Task: estimate the dielectric-dependent PBE0 result for a-Al0.8B0.2O0.91N0.39 on GaN (remark: a learned potential made the glass).
Answer: calculated band gap of the dielectric 6.11 eV

Q: What does dielectric-dependent PBE0 give for a-Hf0.6Ho0.4O1.8 on GaN (remark: a learned potential made the glass; 4f levels left out)?
A: The calculated band gap of the dielectric is 5.991 eV.

Q: What does dielectric-dependent PBE0 give for amorphous Zr0.7La0.3O1.85 on Si (remark: a learned potential made the glass; this method failed its lab check)?
A: The calculated band gap of the dielectric is 5.725 eV.

Task: estimate the dielectric-dependent PBE0 result for amorphous Y1O1.09N0.27 on 4H-SiC (remark: a learned potential made the glass).
Answer: calculated band gap of the dielectric 3.799 eV

Task: estimate the dielectric-dependent PBE0 result for a-La0.8Zr0.2O1.6 on monolayer MoTe2 (remark: a learned potential made the glass; this method failed its lab check).
Answer: calculated band gap of the dielectric 5.475 eV

Task: estimate the dielectric-dependent PBE0 result for amorphous Si0.8Hf0.2O2 on SiGe (remark: a learned potential made the glass; this method failed its lab check).
Answer: calculated band gap of the dielectric 8.956 eV

Task: estimate the dielectric-dependent PBE0 result for a-Ba0.6Ta0.4O1.6 on monolayer MoSe2 (remark: a learned potential made the glass; this method failed its lab check).
Answer: calculated band gap of the dielectric 5.909 eV

Q: What does dielectric-dependent PBE0 give for a-Si0.5Sm0.5O1.27N0.32 on Si3Ge (remark: a learned potential made the glass; this method failed its lab check; 4f levels left out)?
A: The calculated band gap of the dielectric is 5.434 eV.

Q: What does dielectric-dependent PBE0 give for a-SiO0.8N0.8 on 3C-SiC (remark: a learned potential made the glass; this method failed its lab check)?
A: The calculated band gap of the dielectric is 6.428 eV.

Q: What does dielectric-dependent PBE0 give for a-Ca0.9Hf0.1O1.1 on 4H-SiC (remark: a learned potential made the glass)?
A: The calculated band gap of the dielectric is 4.915 eV.

Q: What does dielectric-dependent PBE0 give for a-AlO0.6N0.6 on monolayer MoTe2 (remark: a learned potential made the glass; this method failed its lab check)?
A: The calculated band gap of the dielectric is 4.696 eV.

Task: estimate the dielectric-dependent PBE0 result for amorphous Si1O1.45N0.36 on Si3Ge (remark: a learned potential made the glass; this method failed its lab check).
Answer: calculated band gap of the dielectric 7.397 eV